Compound, Symmetry, Case, Functional, Remark, Result
trigonal TlBaMoF6, P-31c, -, r2SCAN+U, -, 4d orbital population per Mo atom (occupied states) 3.9; centroid of the occupied Mo 4d PDOS (E_VBM = 0) -2.55 eV; 2p orbital population per F atom (occupied states) 5.7; centroid of the occupied F 2p PDOS (E_VBM = 0) -4.30 eV
orthorhombic thallium acetylacetonate, Iba2, -, r2SCAN+rVV10, -, 2p orbital population per C atom (occupied states) 2.7; centroid of the occupied C 2p PDOS (E_VBM = 0) -4.86 eV; 2p orbital population per O atom (occupied states) 4.6; centroid of the occupied O 2p PDOS (E_VBM = 0) -3.23 eV
rhombohedral RbZn2(BO3)Cl2, R32, "chlorine vacancy, Δμ at the growth limit of lowest defect ΔHf", r2SCAN with HSE06 band edges, -, energy of formation for net charge +1 with the electron chemical potential at the VBM -2.27 eV; energy of formation for net charge 0 with the electron chemical potential at the VBM 1.72 eV; energy of formation for net charge -1 with the electron chemical potential at the VBM 6.32 eV
monoclinic K3USn2Te6, C2/m, -, r2SCAN+rVV10, -, E_above_hull 9 meV atom⁻¹; cohesive energy per atom 3.45 eV per atom; density ρ 5.23 g cm⁻³; heat of formation with spin-orbit effects included -0.891 eV per atom
RuAs2(001) (Pnnm)/V2O5(001) (P2_1/m), -, -, r2SCAN+rVV10 with HSE06 band edges, -, VBM of RuAs2 relative to V2O5 1.97 eV; CBM of RuAs2 relative to V2O5 0.13 eV
monoclinic Ag2HgSiSeS3, Cm, -, r2SCAN with spin–orbit coupling, -, electronic band gap at the r2SCAN+SOC level 0.67 eV
orthorhombic V3W2O12, Pbcn, (011) slab, DFT (r2SCAN), -, hydrogen adsorption energy calculated with the r²SCAN functional -0.12 eV; chlorine adsorption energy calculated with the r²SCAN functional -1.61 eV; r²SCAN adsorption energy difference ΔE_H* − ΔE_Cl* 1.48 eV
rhombohedral KCd4As3, R-3m, "selenium-for-arsenic substitution (8-fold site), 1/12 substitution", MS-PBEl, -, N(E) within ~0.4 eV of EF 0.119 states/eV per atom
1L-PtS2/1L-SiH, -, -, r2SCAN+rVV10, -, interlayer adhesion energy 8.75 meV/Å^2; interfacial distance 2.73 Å; interlayer dipole step 0.0358 eV
trigonal LiInMo3O8, P3m1, molybdenum-on-indium antisite, r2SCAN with HSE06 band edges, further charges may be stable, (+/2+) defect level above the top of the valence band 0.66 eV; (+/2+) defect level below the bottom of the conduction band 2.02 eV; (0/+) defect level above the top of the valence band 1.12 eV; (0/+) defect level below the bottom of the conduction band 1.57 eV
trigonal Sr2SeI2, P-3m1, -, r2SCAN+D4, -, effective mass of electrons 0.57 mₑ
monoclinic LiH2I, P2_1/m, -, DFT-LDA, doubtful, direction-averaged hole mass mh (harmonic mean) 0.739 mₑ
tetragonal In3BN2P2, P-4m2, -, DFT (r2SCAN), -, single-crystal elastic constant C33 194.2 GPa; single-crystal elastic constant C44 75.95 GPa; ν (Hill average) 0.301; Vickers hardness predicted by an empirical model 8.135 GPa; longitudinal wave velocity of the polycrystalline aggregate 5.866 km s⁻¹; polycrystalline shear wave velocity 3.128 km s⁻¹
BiSbNb2O8, Cm, 1 + 1 superlattice, DFT (r2SCAN), doubtful, direction-averaged hole mass mh (harmonic mean) 2.767 mₑ
tetragonal ScNi4As2, P4_2/mnm, -, DFT (r2SCAN), -, electron-phonon resistivity at 300 K 36.0 μΩ·cm
orthorhombic YAuSe2, Pmn2_1, -, DFT (r2SCAN), signs depend on the cell's orientation, SHG coefficient d32 25.1 pm/V; SHG coefficient d33 14.5 pm/V; SHG coefficient d31 12.0 pm/V